DFT results

r²SCAN gives Au4TiSc5 [P4/mmm] a unit cell volume (10 atoms) of 197.5 Å³.
r2SCAN+rVV10 predicts that Al6BeAs4Se4 [F-43m] has a unit cell volume of 1352 Å³, a number of formula units Z of 4 and a volume per atom of 22.53 Å³.
GFN1-xTB (tight binding) gives CoNi3Si8 [Cmmm] a unit cell volume of 349.0 Å³ and a number of formula units Z of 2.
GGA-PBEsol gives Ta2ZrC3 [Immm] a unit cell volume (12 atoms) of 137.7 Å³.